Task: estimate the r²SCAN result for palladinite (PdO).
Answer: resistivity times mean free path along worst axis 88.3 ×10⁻¹⁶ Ω m²

Task: estimate the r²SCAN result for VCr$_{3}$Mn$_{4}$ (space group Pmmm).
Answer: reflectance (450 nm) 43 %, reflectance (550 nm) 43 %, reflectance (633 nm) 44 % and reflectance (650 nm) 44 %

Task: estimate the r²SCAN result for Sc3Pt4Zn4 (space group Immm).
Answer: volume 17.3 Å³ per atom

Q: What does r2SCAN+rVV10 with HSE06 band edges give for a hydrogen interstitial in shcherbinaite (V$_{2}$O$_{5}$)?
A: The zero phonon line (hole capture at charge 0) is 2.44 eV, the relaxation energy (hole capture at charge 0) is 0.30 eV, the mean phonon energy (hole capture at charge 0) is 100 meV, the lower bound on the Huang Rhys factor (hole capture at charge 0) is 3.0, the classical barrier to nonradiative capture (hole capture at charge 0) is 3.88 eV and the emission peak if radiative (hole capture at charge 0) is 2.15 eV.

Q: What does EAM (force field) give for TiPtPdAu (space group I-4m2)?
A: The lowest optical phonon at the zone centre (negative if imaginary) is 98.06 cm⁻¹.

Q: What does HSE give for Lu$_{6}$NbO$_{12}$ (space group R-3)?
A: The density of states within about 0.4 eV of the Fermi level is 0.410 states/eV per atom.

Q: What does r²SCAN give for Sr$_{2}$AgGa$_{2}$ (space group Amm2)?
A: The plasma frequency is 4.37 eV, the rms Fermi velocity is 6.54 ×10⁵ m/s, the resistivity times mean free path is 17.7 ×10⁻¹⁶ Ω m², the lowest plasma frequency is 2.83 eV, the highest plasma frequency is 5.29 eV and the resistivity times mean free path along best axis is 12.9 ×10⁻¹⁶ Ω m².

Task: estimate the r²SCAN result for CuAgZn$_{5}$ (space group P4/mmm).
Answer: width of hyperbolic range 0.00 eV and mean interband ε2 from 800 to 2500 nm 17

Task: estimate the r2SCAN+rVV10 with HSE06 band edges result for a lithium-for-tin substitution in alpha-SnSe (space group Pnma).
Answer: transition level above valence band (0/-1) 0.01 eV

Task: estimate the r2SCAN+U result for LiW$_{3}$O$_{5}$N (space group Cmc2$_{1}$).
Answer: density 9.54 g/cm³ and energy above competing phases 97 meV/atom

Q: What does r2SCAN+rVV10 with HSE06 band edges give for Ga on Sn's site in 1T-SnSe2 (space group P-3m1)?
A: The emission width at 300 K (electron capture at charge 0) is 0.32 eV.

Q: What does r²SCAN give for PtTi3Te6 (space group R-3)?
A: The states at the Fermi level is 0.49 per eV per atom.